Computed values

According to DFT-HSE06, bikitaite (Li2Al2Si4O11(OH)2·H2O) (P1) has a theoretical band gap of 6.12 eV.